r2SCAN with HSE06 band edges gives S on N's site in Li6NBr3 (Ibca) (site 8a at 0 0 0, in the growth that favours it most) an E_f(q = +1, EF = E_VBM) of -1.72 eV, an E_f(q = 0, EF = E_VBM) of 1.69 eV and an E_f(q = -1, EF = E_VBM) of 5.61 eV.
r2SCAN with independent particles and r2SCANh's gap, at 589 nm predicts that InKO2 (R-3m, #166) (gap: own, wavelength: 589, thickness: 500) has an index of refraction at λ = 589 nm (if hν is below the direct bandgap) of 1.91 and a birefringence at 589 nm (if below the direct band gap) of 0.081.